crystal & theory & remark & S$_{vib}$ at T = 300 K [k_B per atom] & zero-point energy [meV atom⁻¹] \\
\hline
a-InSiWO$_x$ (In:Si:W = 52:28:20) & r²SCAN+rVV10 & a learned potential made the glass & 2.42 & 76.8 \\
a-Zr-La-Mg-Hf-O-N (cation ratio Zr:La:Mg:Hf = 34:31:24:11, N/(N+O) = 0.12) & r²SCAN+rVV10 & a learned potential made the glass & 2.54 & 62.6 \\
a-Si-La-O-N (cation ratio Si:La = 94:6, N/(N+O) = 0.35) & r²SCAN+rVV10 & a learned potential made the glass & 1.55 & 105 \\
a-Ge–Si–Te (12 at.% Ge, 8 at.% Si and 80 at.% Te) & r²SCAN+rVV10 & a learned potential made the glass & 5.74 & 21.1 \\
a-Ge–Sb–Te (13 at.% Ge, 32 at.% Sb and 55 at.% Te) & r²SCAN+rVV10 & a learned potential made the glass & 5.92 & 17.9 \\
a-Ge–Sb–Se–S (7 at.% Ge, 35 at.% Sb, 8 at.% Se and 50 at.% S) & r²SCAN+rVV10 & a learned potential made the glass & 4.52 & 32.0 \\
a-Zn-In-O (cation ratio Zn:In = 67:33) & r²SCAN+rVV10 & a learned potential made the glass & 2.83 & 57.6 \\
Fe–B metallic glass (67 at.% Fe and 33 at.% B) & r²SCAN & a learned potential made the glass & 2.62 & 57.7 \\